First-principles data

| compound | space group | system | functional | remark | result |
|---|---|---|---|---|---|
| In3GaN4 | Cm | tin dopant on an indium site (SnIn), at (0.49, 0, 0.49), Wyckoff 2a | DD-RSH-CAM | further charges may be stable | (0/+1) donor level above the valence band 0.98 eV; (0/+1) donor level below the conduction band 0.00 eV |
| SrMgIn4Pd2 | Immm | - | PET-OMat-S (machine-learned potential) | - | lowest zone-centre optic mode frequency (negative when imaginary) 58.23 cm⁻¹ |